First-principles data

compound & symmetry & method & reflectivity at 450 nm [%] & reflectivity at 550 nm [%] & reflectivity at 633 nm [%] & reflectivity at 650 nm [%] \\
\hline
Sr2Rh4ZnSb3 & P-4m2 & r²SCAN & 51 & 53 & 53 & 52 \\
Y3Ga4Ge2 & P-62m & r²SCAN & 59 & 55 & 62 & 63 \\
LaCu2Al4Si & P4/nmm & r²SCAN & 53 & 52 & 51 & 51 \\
Li8Pb3 & R-3m & r²SCAN & 48 & 30 & 42 & 43 \\
Ca2PdPt4Si3 & P-4m2 & r²SCAN & 46 & 54 & 59 & 58 \\
ZnGa6Sn & P-1 & r²SCAN & 85 & 80 & 77 & 77 \\
Hf5Ru4Pd & P4/mmm & r²SCAN & 43 & 47 & 49 & 50 \\
La2RhPd3Sn2 & P3m1 & r²SCAN & 40 & 39 & 45 & 45 \\
lanthanum hexaboride & Pm-3m & r²SCAN & 26 & 24 & 10 & 7 \\
CePrN2 & R-3m & r²SCAN & 25 & 23 & 39 & 39 \\
Sc8C2N3 & C2/m & r²SCAN & 30 & 38 & 40 & 40 \\
Ti4CO5 & C2/m & r2SCAN+U & 18 & 15 & 21 & 23 \\
Sc5Pd4Au & P4/mmm & r²SCAN & 20 & 37 & 58 & 62 \\
SrCu2Ge & P63/mmc & r²SCAN & 44 & 48 & 58 & 59 \\
Y3Rh4Ge4 & Immm & r²SCAN & 48 & 45 & 54 & 54 \\
Sr2Rh4PdSb3 & P-4m2 & r²SCAN & 46 & 52 & 50 & 51 \\
PrSbTe & P4/nmm & r2SCAN+rVV10 & 40 & 28 & 34 & 36 \\
HgIn3F3 & P21/m & r2SCAN+rVV10 & 48 & 39 & 38 & 38 \\
Zr2TaPt & P4/mmm & r²SCAN & 55 & 62 & 64 & 65 \\
Mg3Ag2Zn3 & Pmmm & r²SCAN & 80 & 81 & 79 & 79 \\
Ca3Ag2Zn4 & C2/m & r²SCAN & 64 & 71 & 71 & 71 \\
BaCuAgSb2 & I-4m2 & r2SCAN+rVV10 & 48 & 47 & 49 & 49 \\
La2ScMg6 & P6/mmm & r²SCAN & 67 & 69 & 64 & 64 \\
NiAsP & Pmn21 & r²SCAN & 57 & 57 & 58 & 58 \\
Ti4PS5 & C2/m & r²SCAN & 35 & 37 & 37 & 37 \\
Sc6Zn2Ga & Immm & r²SCAN & 49 & 54 & 57 & 58 \\
FeRh3Ga2 & P4/mmm & r²SCAN & 56 & 52 & 48 & 48 \\
ZrNbTe4 & C2/m & r2SCAN+rVV10 & 30 & 32 & 36 & 37 \\
Sr2AuAl & P21/m & r²SCAN & 49 & 51 & 57 & 59 \\
SrCu2Sb2 & P4/nmm & r²SCAN & 49 & 40 & 31 & 30 \\
CoPt5 & P4/mmm & r²SCAN & 68 & 72 & 74 & 74 \\
In7Ga & Fm-3m & r²SCAN & 90 & 89 & 90 & 90 \\